We ran r2SCAN+rVV10 on the (02-21) facet of trigonal Rh6RuTe8 (P-3m1, trigonal) and found that its E_surf is 0.8 J/m2.
We ran r2SCAN+rVV10 on the (10-14) facet of rhombohedral CdGaSbTe (R3m, rhombohedral) and found that its E_surf is 0.6 J/m2.
When the (210) facet of orthorhombic Ag3TaS4 (Pnma, orthorhombic) is calculated with r2SCAN+rVV10, the E_surf is 0.3 J/m2.
When the (111) facet of triclinic CoPd5Si2 (P-1, triclinic) is calculated with r2SCAN, the E_surf is 1.5 J/m2.
We ran r2SCAN on the (10-14) surface of CaGaGe (P63/mmc) and found that its E_surf is 0.7 J/m2.
We ran r2SCAN on the (112) facet of tetragonal BaPtSn3 (I4mm, tetragonal) and found that its E_surf is 0.7 J/m2.
When the (110) surface of Cu2CdSnS4 (Pmn21) is calculated with r2SCAN+rVV10, the E_surf is 0.5 J/m2.
When the (11-24) facet of hexagonal NiMoN2 (P63/mmc, hexagonal) is calculated with r2SCAN, the E_surf is 2.2 J/m2.
When the (001) facet of monoclinic ordered In0.5GaAl0.5O3 (C2/c, monoclinic) (5.2 Å film) is calculated with PBEsol, the E_surf is 1.2 J/m2.
We ran r2SCAN on the (11-20) surface of PaPt2Al (P63/mmc) and found that its E_surf is 1.8 J/m2.
When the (010) facet of monoclinic Sc3SiSe2 (C2/c, monoclinic) (17.2 Å film) is calculated with r2SCAN, the E_surf is 1.6 J/m2.
When the (210) surface of La32SiN31 (Pm-3m) is calculated with r2SCAN (remark: perhaps lowered by a distortion), the E_surf is 0.7 J/m2.
We ran r2SCAN on the (110) surface of ThAuH (Cmcm) and found that its E_surf is 1.3 J/m2.
We ran r2SCAN on the (10-10) facet of hexagonal FeNiP (P-62m, hexagonal) and found that its E_surf is 1.6 J/m2.